NiMg3O4 (Pm-3m), ε_[110] = -3%, uniaxial by MACE-MPA-0+D3(BJ) (machine-learned potential) → highest phonon frequency at q = 0 for the cell used in the calculation 555.4 1/cm, strain energy E_s 7.707 meV per atom, applied uniaxial stress (σ > 0 for tension) -9.034 GPa
L12 Pt3In (Pm-3m) by PET-OMAD-S (machine-learned potential) → highest phonon frequency at q = 0 for the cell used in the calculation 190.1 1/cm